Calculated properties

YSc2N3 (space group No. 164), electrons / HSE06 + spin-orbit coupling / maximum PF/τ at 300 K 9.9 ×10¹⁰ W/(m K² s) / maximum PF/τ at 600 K 27 ×10¹⁰ W/(m K² s) / maximum PF/τ at 900 K 48 ×10¹⁰ W/(m K² s)
pyroxene-type BiGaO3, electrons / r²SCAN + spin-orbit coupling / maximum PF/τ at 600 K 6.8 ×10¹⁰ W/(m K² s) / maximum PF/τ at 900 K 12 ×10¹⁰ W/(m K² s)
Sr2ZnF6 (space group No. 64), holes / r²SCAN + spin-orbit coupling (remark: The holes are so heavy that they may hop rather than move in bands, which the calculation assumes) / maximum PF/τ at 300 K 20 ×10¹⁰ W/(m K² s) / maximum PF/τ at 600 K 24 ×10¹⁰ W/(m K² s) / maximum PF/τ at 900 K 26 ×10¹⁰ W/(m K² s)
Cu2InGaSe4 (space group No. 82), electrons / HSE06 + spin-orbit coupling / maximum PF/τ at 300 K 1.2 ×10¹⁰ W/(m K² s) / maximum PF/τ at 600 K 3.4 ×10¹⁰ W/(m K² s) / maximum PF/τ at 900 K 6.1 ×10¹⁰ W/(m K² s)
Ba2CaGa2As4 (space group C2/m), electrons / r²SCAN + spin-orbit coupling (remark: The undoped crystal's own electrons and holes change the coefficient by 10 μV/K or more up to 10¹⁸ per cm³ at 300 K, up to 10¹⁹ at 600 K and up to 10²⁰ at 900 K, and the second set's often at heavier doping and lower temperature too. Those values hang on the gap, and on giving electrons and holes the same relaxation time. r2SCAN usually makes a gap too narrow. HSE06 gives these bands a gap of 0.52 eV) / maximum PF/τ at 300 K 10 ×10¹⁰ W/(m K² s) / maximum PF/τ at 600 K 25 ×10¹⁰ W/(m K² s) / maximum PF/τ at 900 K 33 ×10¹⁰ W/(m K² s)
Tm2O2S (space group No. 164), holes / HSE06 / maximum PF/τ at 300 K 18 ×10¹⁰ W/(m K² s) / maximum PF/τ at 600 K 34 ×10¹⁰ W/(m K² s) / maximum PF/τ at 900 K 49 ×10¹⁰ W/(m K² s)
thiogallate-type CdAl2Se4, electrons / HSE06 + spin-orbit coupling / peak relaxation-time-normalized power factor at 900 K with S at least 100 μV K⁻¹ in absolute value 9.6 ×10¹⁰ W/(m K² s)
K2NaAlF6 (space group Fm-3m), electrons / r²SCAN + spin-orbit coupling / maximum PF/τ at 300 K 3.1 ×10¹⁰ W/(m K² s) / maximum PF/τ at 600 K 8.6 ×10¹⁰ W/(m K² s) / maximum PF/τ at 900 K 16 ×10¹⁰ W/(m K² s)
BaSrZrSnO6 (space group No. 216), holes / r²SCAN + spin-orbit coupling / maximum PF/τ at 300 K 34 ×10¹⁰ W/(m K² s) / maximum PF/τ at 600 K 62 ×10¹⁰ W/(m K² s) / maximum PF/τ at 900 K 74 ×10¹⁰ W/(m K² s)
LaAlWO6 (space group No. 149), holes / HSE06 + spin-orbit coupling / maximum PF/τ at 300 K 15 ×10¹⁰ W/(m K² s) / maximum PF/τ at 600 K 28 ×10¹⁰ W/(m K² s) / maximum PF/τ at 900 K 34 ×10¹⁰ W/(m K² s)
Bi2MgO6 (space group P42/mnm), electrons / r²SCAN + spin-orbit coupling (remark: The undoped crystal's own electrons and holes change the coefficient by 10 μV/K or more up to 10¹⁸ per cm³ at 300 K, up to 10¹⁹ at 600 K and up to 10¹⁹ at 900 K, and the second set's often at heavier doping and lower temperature too. Those values hang on the gap, and on giving electrons and holes the same relaxation time. r2SCAN usually makes a gap too narrow. HSE06 gives these bands a gap of 1.09 eV) / maximum PF/τ at 300 K 1.7 ×10¹⁰ W/(m K² s) / maximum PF/τ at 600 K 4.4 ×10¹⁰ W/(m K² s) / maximum PF/τ at 900 K 7.8 ×10¹⁰ W/(m K² s)
Mg3ZnO4 (space group No. 8), holes / r²SCAN + spin-orbit coupling / maximum PF/τ at 300 K 22 ×10¹⁰ W/(m K² s) / maximum PF/τ at 600 K 38 ×10¹⁰ W/(m K² s) / maximum PF/τ at 900 K 46 ×10¹⁰ W/(m K² s)
GeO (space group No. 31), holes / HSE06 + spin-orbit coupling / maximum PF/τ at 300 K 6.8 ×10¹⁰ W/(m K² s) / maximum PF/τ at 600 K 20 ×10¹⁰ W/(m K² s) / maximum PF/τ at 900 K 37 ×10¹⁰ W/(m K² s)
SrO2 (space group I4/mmm), holes / r²SCAN + spin-orbit coupling / maximum PF/τ at 300 K 20 ×10¹⁰ W/(m K² s) / maximum PF/τ at 600 K 50 ×10¹⁰ W/(m K² s) / maximum PF/τ at 900 K 76 ×10¹⁰ W/(m K² s)
Ti3O5(SeO3) (space group No. 1), electrons / HSE06 + spin-orbit coupling / maximum PF/τ at 300 K 7.2 ×10¹⁰ W/(m K² s) / maximum PF/τ at 600 K 15 ×10¹⁰ W/(m K² s) / maximum PF/τ at 900 K 18 ×10¹⁰ W/(m K² s)
Sr3MgTa2O9 (space group No. 164), electrons / HSE06 + spin-orbit coupling / peak relaxation-time-normalized power factor at 300 K with S at least 100 μV K⁻¹ in absolute value 3.8 ×10¹⁰ W/(m K² s)
Na5P3O10 (space group C2/c), electrons / HSE06 + spin-orbit coupling / maximum PF/τ at 300 K 3.0 ×10¹⁰ W/(m K² s) / maximum PF/τ at 600 K 8.3 ×10¹⁰ W/(m K² s) / maximum PF/τ at 900 K 14 ×10¹⁰ W/(m K² s)
La2Si2O7 (space group No. 12), holes / HSE06 + spin-orbit coupling / maximum PF/τ at 300 K 13 ×10¹⁰ W/(m K² s) / maximum PF/τ at 600 K 20 ×10¹⁰ W/(m K² s) / maximum PF/τ at 900 K 21 ×10¹⁰ W/(m K² s)
MgZnTe2 (space group No. 156), electrons / HSE06 + spin-orbit coupling / maximum PF/τ at 300 K 1.6 ×10¹⁰ W/(m K² s) / maximum PF/τ at 600 K 5.2 ×10¹⁰ W/(m K² s) / maximum PF/τ at 900 K 18 ×10¹⁰ W/(m K² s)
Ba2SrWO6 (space group No. 148), holes / r²SCAN + spin-orbit coupling / maximum PF/τ at 300 K 27 ×10¹⁰ W/(m K² s) / maximum PF/τ at 600 K 28 ×10¹⁰ W/(m K² s) / maximum PF/τ at 900 K 31 ×10¹⁰ W/(m K² s)
Zn4Se3S (space group No. 215), holes / HSE06 + spin-orbit coupling / maximum PF/τ at 300 K 7.2 ×10¹⁰ W/(m K² s) / maximum PF/τ at 600 K 28 ×10¹⁰ W/(m K² s) / maximum PF/τ at 900 K 58 ×10¹⁰ W/(m K² s)
Cu2ZnSiSe2S2 (space group No. 42), holes / r²SCAN + spin-orbit coupling / peak relaxation-time-normalized power factor at 300 K with S at least 100 μV K⁻¹ in absolute value 18 ×10¹⁰ W/(m K² s)
wurtz-stannite Cu2HgSiS4, holes / r²SCAN + spin-orbit coupling (remark: The undoped crystal's own electrons and holes change the coefficient by 10 μV/K or more up to 10¹⁸ per cm³ at 600 K and up to 10¹⁹ at 900 K, and the second set's often at heavier doping and lower temperature too. Those values, of which some even have their sign reversed, hang on the gap, and on giving electrons and holes the same relaxation time. r2SCAN usually makes a gap too narrow. HSE06 gives these bands a gap of 1.64 eV) / peak relaxation-time-normalized power factor at 300 K with S at least 100 μV K⁻¹ in absolute value 9.5 ×10¹⁰ W/(m K² s)
Ba2Bi2O7 (space group No. 74), electrons / r²SCAN + spin-orbit coupling (remark: The undoped crystal's own electrons and holes change the coefficient by 10 μV/K or more up to 10¹⁸ per cm³ at 600 K and up to 10¹⁹ at 900 K, and the second set's often at heavier doping and lower temperature too. Those values hang on the gap, and on giving electrons and holes the same relaxation time. r2SCAN usually makes a gap too narrow. HSE06 gives these bands a gap of 1.47 eV) / maximum PF/τ at 300 K 2.4 ×10¹⁰ W/(m K² s) / maximum PF/τ at 600 K 6.5 ×10¹⁰ W/(m K² s) / maximum PF/τ at 900 K 12 ×10¹⁰ W/(m K² s)